KHg2-type SrAl₂ by DFT (r2SCAN) -> conventional cell volume 300.6 Å³, number of atoms in the cell 12
BaCuBi (P-6m2) by DFT (LDA) -> unit-cell volume 86.30 Å³, number of formula units Z 1